crystal, space group, system, functional, remark, result
rhombohedral AcI2F, R3m, -, r²SCAN+rVV10, -, energy above hull 0.0 meV/atom; cohesive energy 4.71 eV/atom; density 6.18 g/cm³; formation energy with spin-orbit coupling -2.783 eV/atom
tetragonal InMg2AgTe4, I-42m, -, HSE06 + spin-orbit coupling, -, undoped Seebeck coefficient with scattering by density of states (900 K) -983 μV/K
orthorhombic Nb3Ta2O12, Pbcn, -, r2SCAN, -, hydrostatic bulk modulus 65.9 GPa
monoclinic PuSc2Cs3Te6, C2/m, -, r²SCAN+rVV10, -, "electrons per atom (filled shells, Cs 5p) 6.0; band centre from the valence band top (filled shells, Cs 5p) -9.17 eV; electrons per atom (filled shells, Sc 3d) 1.6; band centre from the valence band top (filled shells, Sc 3d) -2.03 eV; electrons per atom (filled shells, Pu 6d) 2.1; electrons per atom (filled shells, Pu 5f) 5.4"
orthorhombic RhFe2Na3As3, Pmmn, "double counting: fixed, bands: r2scan, kelvin: 600, wavelength: 5000", r²SCAN+DMFT at 600 K with no U on the anions and a fixed double counting, -, "paramagnet's gap in DMFT's optics 0.0 eV; reflectance at 5000 nm by DMFT 68 %; absorption coefficient at 5000 nm by DMFT 14.8 per μm; weight of the conductivity under 0.5 eV by DMFT, as a share of the bands' 97 %; solar absorptance of a flat surface by DMFT 56 %; daylight transmittance of a metal's 10 nm film by DMFT 45 %"
cubic double perovskite strontium aluminum tantalate, -, T/K = 600, r2SCAN, -, isochoric heat capacity 3.25 MJ/(m³ K)
trigonal ZnTi4Sr, P-3m1, -, r²SCAN+rVV10, -, energy of formation -0.03 eV per atom
monoclinic MoGa2ScO6, C2/c, -, r²SCAN+U, -, mean Bader basin volume (Sc) 8.3 Å³; mean Bader basin volume (Ga) 8.7 Å³; mean Bader basin volume (Mo) 12.6 Å³; mean Bader basin volume (O) 13.4 Å³
Gd2TiO5, Pnma, -, r2SCAN, -, shear modulus 66 GPa; Young's modulus 172 GPa
TiGeTe6, C2/m, "As on Te's site, site 4i at 0.35 0 0.98, in the growth that favours it most", r²SCAN+rVV10 with HSE06 band edges, -, formation energy with Fermi level at valence band top (charge 0) 0.47 eV; formation energy with Fermi level at valence band top (charge -1) 0.47 eV
Ag3Sc3HfTe8, R-3m, -, r²SCAN+rVV10, -, energy above hull 61 meV/atom; cohesive energy 4.14 eV/atom; density 6.59 g/cm³; formation energy with spin-orbit coupling -0.871 eV/atom
cubic Au2S (gold(I) sulfide), Pn-3m, -, r2SCAN, -, vibrational free energy (50 K) 28 meV/atom; vibrational free energy (100 K) 19 meV/atom; vibrational free energy (200 K) -13 meV/atom; vibrational free energy (298 K) -54 meV/atom; vibrational free energy (600 K) -223 meV/atom; vibrational free energy (1000 K) -507 meV/atom
orthorhombic ordered Hg0.5Zn0.5S, Pmn21, -, r2SCAN, -, volume 22.5 Å³ per atom
HfZrCSe, P-6m2, -, r2SCAN, -, colour CIELAB (L*) 73; colour CIELAB (a*) 4; colour CIELAB (b*) 11; colour CIELAB (C*) 11
monoclinic magnesium tungstate, -, T/K = 600, r2SCAN, -, lattice thermal conductivity 3.8 W/(m K); isotopically pure lattice thermal conductivity 3.8 W/(m K); lattice thermal conductivity in 100 nm grains 3.2 W/(m K); lattice thermal diffusivity 1.1 mm²/s; isochoric heat capacity 3.44 MJ/(m³ K); heat capacity weighted anharmonic linewidth percent of frequency 3.7
trigonal Pb2TeBr2, P-3m1, -, r²SCAN+rVV10, -, distance to the next valence band 0.39 eV
Sn6As2Se3S, C2/m, -, r²SCAN+rVV10, -, permittivity at 633 nm (ε1) 15; permittivity at 633 nm (ε2) 49
trigonal MoMgLiCl6, P-31c, -, r²SCAN+U shifted to the HSE06 gap, -, refractive index at long wavelengths 1.89; electronic permittivity 3.57; refractive index at 589 nm 1.94; birefringence at long wavelengths 0.028; birefringence at 589 nm 0.032; Abbe number 25
dolomite-type SrSnB2O6, -, -, r2SCAN, -, mean on site force constant (Sr) 109 N/m; mean on site force constant (Sn) 446 N/m; mean on site force constant (B) 620 N/m; mean on site force constant (O) 335 N/m
ordered Hf0.5Zr0.5O2, Pc, "complex formed by a Ta-on-Hf substitution and an Y-on-Hf substitution, modeled as an ordered alloy", HSE06, some electrons of Ta_Hf–Y_Hf(-4) may be the host's own, net spin moment (charge -4) 0 μB
orthorhombic Bi3InAg2, Amm2, -, PBEsol, -, energy of formation 0.09 eV per atom
NaScCl4, Pbcn, electrons, r²SCAN + spin-orbit coupling, "The electrons are so heavy that they may hop rather than move in bands, which the calculation assumes", highest power factor over relaxation time (300 K) 7.8 ×10¹⁰ W/(m K² s); highest power factor over relaxation time (600 K) 6.7 ×10¹⁰ W/(m K² s); highest power factor over relaxation time (900 K) 5.7 ×10¹⁰ W/(m K² s)
monoclinic NiV2Ge, P21/m, -, r2SCAN, -, elastic constant (C46) 10.2 GPa
Mg3CdTe4, P-43m, interstitial B, "r²SCAN+rVV10, against HSE06's band edges", -, "defect's donor level, below the conduction-band bottom 1.28 eV; defect's acceptor level, above the valence-band top 2.13 eV; defect's deepest level, from the nearer band edge 1.28 eV"